DFT results

Fr4AgAu3S4 (C2/m, monoclinic) by r2SCAN → heat of formation -0.86 eV atom⁻¹
SrZrSiO5 (C2/c, monoclinic) by r2SCAN (remark: has imaginary modes) → frequency of the most unstable phonon mode -30 cm^-1, frequency of the highest phonon mode 986 cm^-1, highest longitudinal-optic mode frequency at the Brillouin zone centre 978 cm^-1
Ba3YInS6 (R-3c) by r2SCAN + SOC → VB spin splitting 0.00 meV, linear-in-k valence-band spin-splitting parameter 0.00 eV Å, conduction-electron spin splitting 0.00 meV, k-linear conduction-band spin-splitting coefficient 0.00 eV Å
RbBSe3 (P21/c), (110) surface by r2SCAN → surface formation energy 0.13 J/m²
Fr4TeSe (P4/mmm, tetragonal) by r2SCAN+rVV10 → energy above the ground-state hull 28 meV per atom, ρ_calc 5.45 g/cm3, E_form (SOC) -1.185 eV atom⁻¹
Zr2N2Se (P6_3/mmc, hexagonal) by LDA → lowest zone-center optical phonon frequency (negative if imaginary) 76.93 cm^-1
CsTh2(PO4)3 (C2/c), holes by r2SCAN + SOC → S at carrier concentration 1e+18 cm⁻³ and T = 300 K 670 uV/K, S at carrier concentration 1e+19 cm⁻³ and T = 300 K 472 uV/K, S at carrier concentration 1e+20 cm⁻³ and T = 300 K 274 uV/K, S at carrier concentration 1e+21 cm⁻³ and T = 300 K 93 uV/K
W2IrCuAl2 (F222, orthorhombic) by vdW-DF-cx → volume 15.0 Å^3/atom